Within PBEsol+DMFT, Ti3Sn in Pm-3m, cubic is found to have an electronic heat capacity coefficient γ of 17.060 mJ/(mol K²).